First-principles data

PBE+D3(BJ) run on tellurium (C2/m, #12) finished: volume of the unit cell = 188.1 Å³, number of atoms in the cell = 6, volume per atom = 31.35 Å³
mBEEF run on ZrV2Mn (Immm, #71) finished: unit cell volume = 116.0 Å³, number of formula units Z = 2
GFN1-xTB (tight binding) run on Sn2Si3Ge3 (Pm, #6) finished: unit cell volume = 200.7 Å³, number of formula units Z = 1
r²SCAN run on Ca6La6ScGa6Al6Hf6SbO48 (R-3, #148) finished: cell volume V (hexagonal axes) = 3103 Å³, number of formula units Z = 3, volume per atom = 12.93 Å³
PET-OMAD-S (machine-learned potential) run on AuInSn (Amm2) finished: volume of the conventional unit cell (Z = 8) = 575.9 Å³, volume per atom = 24.00 Å³
PET-OMAD-S (machine-learned potential) run on WSi3C4 (P3m1, #156) finished: unit cell volume = 87.44 Å³, number of formula units Z = 1
GGA-PBEsol run on ordered SrSe0.25Te0.5S0.25 (Cmmm, #65) finished: conventional cell volume (16 atoms) = 518.8 Å³
r²SCAN run on ScTaMn2Ni8 (P-4m2) finished: unit cell volume = 148.7 Å³, number of formula units Z = 1
optB88-vdW run on Ba3Hf2S7 (I4/mmm) finished: unit cell volume (24 atoms) = 639.9 Å³
r2SCAN+U run on Na2CrCl4 (P21/c) finished: unit-cell volume (14 atoms) = 315.6 Å³, volume per atom = 22.54 Å³
PET-OMat-S (machine-learned potential) run on Cd4SnSe5 (I4/mmm, #139) finished: cell volume = 490.1 Å³, number of atoms in the cell = 20, volume per atom = 24.50 Å³
r²SCAN run on Sr2MnReO6 (C2/m, #12) finished: volume of the conventional unit cell = 505.6 Å³, number of atoms in the cell = 40
r2SCAN+rVV10 run on Cs3CeEr3Se8 (R-3m, #166) finished: volume of the unit cell (hexagonal axes, 45 atoms) = 1498 Å³
GGA-PBE run on PtAu (R-3m, #166) finished: unit-cell volume (hexagonal axes, 6 atoms) = 100.0 Å³
optB88-vdW run on ZrMoN2 (R-3m, #166) finished: unit cell volume (hexagonal axes, 12 atoms) = 133.6 Å³
MACE-MPA-0 (machine-learned potential) run on LaYTi2O6 (P-3m1, #164) finished: volume of the unit cell = 135.5 Å³, number of atoms in the cell = 10
r2SCAN+rVV10 run on Cs6Pb5InBr18 (P-1) finished: volume of the unit cell = 2335 Å³, number of formula units Z = 2
r²SCAN run on Sc2CoNiGa (Imm2, #44) finished: conventional cell volume = 156.3 Å³, number of atoms in the cell = 10, volume per atom = 15.63 Å³
PET-MAD-S 1.6 (machine-learned potential) run on CaLaIrIn (Amm2) finished: unit-cell volume = 215.4 Å³, number of formula units Z = 2, volume per atom = 26.93 Å³
HSE06+D3(BJ) run on Zr3S2Se4 (P-3m1) finished: conventional cell volume (Z = 1) = 206.4 Å³
mBEEF run on PdRu7Si4 (I-42m) finished: unit cell volume = 344.4 Å³, number of atoms in the cell = 24
r²SCAN run on Eu2Rh3Au (R-3m, #166) finished: unit-cell volume (hexagonal axes) = 341.6 Å³, number of formula units Z = 3
r²SCAN run on HgInPSe (R3m, #160) finished: unit cell volume (hexagonal axes) = 329.2 Å³, number of atoms in the cell = 12
GGA-PBEsol run on Ca2MoRuO6 (C2/m, #12) finished: conventional cell volume = 218.2 Å³, number of atoms in the cell = 20